| Compound | Symmetry | Case | Method | Result |
|---|---|---|---|---|
| CuSn2Sr | Cmcm | - | r2SCAN, from the optical spectrum | plasma energy of the free electrons 4.71 eV |
| BrCuSe2 | P21/c | - | r2SCAN+rVV10 | field gradient Vzz at Br -14.06 10²¹ V/m²; asymmetry η of the gradient at Br 0.79; quadrupole resonance frequency of ⁷⁹Br 57.6 MHz; quadrupole coupling of ⁷⁹Br 104.9 MHz |
| AlCl3 | C2/m | sheet, 2 layers | r2SCAN+D3(BJ) | cleavage energy 0.2 J/m² |
| Fe3F8·2H2O | C2/m | - | r2SCAN+U | density 3.19 g/cm³; energy above competing phases -2 meV/atom |